Simulation summary

With DFT-r2SCAN, we obtain for Tl₂SnPbSe₃ (thallium tin lead selenide) [Cm, No. 8] a ΔHf of -0.50 eV per atom. With DFT-r2SCAN, we obtain for Li₆Yb(BO₃)₃ [P2₁/c, No. 14] a ΔHf of -2.61 eV per atom. With MS1, we obtain for NbV2Sn [Ama2] (remark: doubtful: it includes the strain energy of another functional's geometry) a ΔHf of -0.16 eV per atom. With DFT-r2SCAN, we obtain for AgCuAlF6 [P-31c] a ΔHf of -2.55 eV per atom. With r²SCAN+rVV10, we obtain for a chemically disordered alloy of Pt₀.₉₅₂Ir₀.₀₄₈S₂ [P3̄m1, No. 164] a ΔHf of -0.44 eV per atom. Calculations on CaLa3Pd8 [R3m] with DFT-r2SCAN yield a ΔHf of -0.80 eV per atom. Calculations on Li2TaO3 [Cmcm] with DFT-r2SCAN yield a ΔHf of -2.66 eV per atom. Calculations on MnIrBr₆ (manganese iridium bromide) [R3̄, No. 148] with DFT-r2SCAN yield a ΔHf of -0.72 eV per atom. Calculations on LiTaSF4 [Imm2] with r²SCANh yield a ΔHf of -2.94 eV per atom. With SOGGA11, we obtain for the Ag-Cu compound Ag₅Cu₃ [P4/mmm, No. 123] a ΔHf of 0.03 eV per atom. With DFT-r2SCAN, we obtain for LaYGaSn [Amm2] a ΔHf of -0.81 eV per atom. Calculations on Sb₄Te₂Se [R3̄m, No. 166] with r²SCAN+D4 yield a ΔHf of -0.13 eV per atom. Calculations on LiTl2PuF6 [Pmmn] with r²SCAN+U yield a ΔHf of -3.00 eV per atom. Calculations on ScHSSe [Cmc2₁, No. 36] with PET-MAD-S 1.6+D3(BJ) (machine-learned potential) yield a ΔHf of -1.35 eV per atom. Calculations on Fe3Se4 [I41] with DFT-r2SCAN yield a ΔHf of -0.30 eV per atom. In the lab, Fe3Se4 (C2/m) shows a formation enthalpy of -212.2 kJ/mol. Calculations on Mg2AgAu3Zn10 [Cm] with PET-OMat-S (machine-learned potential) yield a ΔHf of -0.18 eV per atom. With DFT-PBEsol, we obtain for the Ag-Cu-In compound AgCu₃In [P1̄, No. 2] a ΔHf of 0.04 eV per atom. With DFT-r2SCAN, we obtain for K₂EuF₆ (potassium europium fluoride) [Immm, No. 71] a ΔHf of -3.15 eV per atom. With DFT-r2SCAN, we obtain for La₂Pd₄Al₃Si (lanthanum palladium aluminum silicide) [P4̄m2, No. 115] a ΔHf of -0.89 eV per atom. Calculations on Ba₃Ti₂S₇ (barium titanium sulfide) [I4/mmm, No. 139] with revTPSS (remark: doubtful: it includes the strain energy of another functional's geometry) yield a ΔHf of -1.84 eV per atom. With DFT-r2SCAN, we obtain for PtSe [P42/mmc] a ΔHf of -0.38 eV per atom. With DFT-r2SCAN, we obtain for the Mg-Ni-Sn compound MgNi₃Sn₂ [P6/mmm, No. 191] a ΔHf of -0.02 eV per atom. With DFT-HSE06, we obtain for sodium chlorate [P2₁3, No. 198] a ΔHf of -0.64 eV per atom. In experiments on NaClO3 (P213), the formation enthalpy is -365.8 kJ/mol (cubic). Calculations on the Ru-Cu-Al compound RuCuAl [F4̄3m, No. 216] with DFT-PBEsol yield a ΔHf of 0.25 eV per atom.